Computed values

compound	symmetry	system	theory	remark	result
BiSb₃O₉	P2₁/m	Sn_{Bi} defect	HSE06	-	(+1/0) level relative to the valence band maximum 1.98 eV; (+1/0) level's depth below the conduction band minimum 1.70 eV; (0/−1) level relative to the valence band maximum 2.06 eV; (0/−1) level's depth below the conduction band minimum 1.62 eV
Li₂GeO₃	Cmc2₁	Nd_{Li} defect	r2SCAN with HSE06 band edges	further charges may be stable; 4f levels left out	(+2/0) level relative to the valence band maximum 3.86 eV; (+2/0) level's depth below the conduction band minimum 1.81 eV
Li2O	Fm-3m	interstitial O	HSE06	further charges may be stable	(+1/0) level relative to the valence band maximum 0.69 eV; (+1/0) level's depth below the conduction band minimum 5.97 eV; (0/−2) level relative to the valence band maximum 3.64 eV; (0/−2) level's depth below the conduction band minimum 3.02 eV
Ba₃SiO₅	I4/mcm	Va_{O} defect, site 4c at 0 0 0	r2SCAN with HSE06 band edges	further charges may be stable	(+2/+1) level relative to the valence band maximum 2.52 eV; (+2/+1) level's depth below the conduction band minimum 2.50 eV; (+1/0) level relative to the valence band maximum 3.98 eV; (+1/0) level's depth below the conduction band minimum 1.04 eV
TeSe	P1	P_{Se} defect, site 1a at 0.73 0.77 0.84	DD-RSH-CAM	-	(+1/−1) level relative to the valence band maximum 0.13 eV; (+1/−1) level's depth below the conduction band minimum 0.75 eV
monoclinic Sr₂ScSbO₆	-	Hᵢ defect	r2SCAN with HSE06 band edges	-	(+1/−1) level relative to the valence band maximum 4.28 eV; (+1/−1) level's depth below the conduction band minimum 1.43 eV
sodium cadmium oxide Na₁₄Cd₂O₉	P3̄	F_{O} defect, site 1a at 0 0 0	r2SCAN with HSE06 band edges	further charges may be stable	(+1/0) level relative to the valence band maximum 2.79 eV; (+1/0) level's depth below the conduction band minimum 0.09 eV
Sc2CF2	P-3m1	interstitial H	r2SCAN+rVV10 with HSE06 band edges	further charges may be stable	(+1/−1) level relative to the valence band maximum 1.50 eV; (+1/−1) level's depth below the conduction band minimum 0.35 eV
Ca₆Sb₂AsP	P2₁/c	Va_{As} defect	HSE06	-	(+3/+2) level relative to the valence band maximum 0.06 eV; (+3/+2) level's depth below the conduction band minimum 1.63 eV; (+2/+1) level relative to the valence band maximum 0.75 eV; (+2/+1) level's depth below the conduction band minimum 0.94 eV; (+1/0) level relative to the valence band maximum 1.61 eV; (+1/0) level's depth below the conduction band minimum 0.08 eV
2H-YCuO2	P63/mmc	interstitial Cu	HSE06	further charges may be stable	(+1/0) level relative to the valence band maximum 2.81 eV; (+1/0) level's depth below the conduction band minimum 1.14 eV
GeSiS₃	P2₁/c	Siᵢ defect	r2SCAN+rVV10 with HSE06 band edges	-	(+3/+2) level relative to the valence band maximum 0.06 eV; (+3/+2) level's depth below the conduction band minimum 2.83 eV; (+2/0) level relative to the valence band maximum 1.14 eV; (+2/0) level's depth below the conduction band minimum 1.76 eV; (0/−1) level relative to the valence band maximum 1.99 eV; (0/−1) level's depth below the conduction band minimum 0.90 eV
monoclinic HfO2	P21/c	Ti on Hf's site next to Zr on Hf's site	HSE06	-	(+1/0) level relative to the valence band maximum 0.29 eV; (+1/0) level's depth below the conduction band minimum 5.40 eV; (0/−1) level relative to the valence band maximum 3.72 eV; (0/−1) level's depth below the conduction band minimum 1.97 eV; (−1/−2) level relative to the valence band maximum 5.27 eV; (−1/−2) level's depth below the conduction band minimum 0.42 eV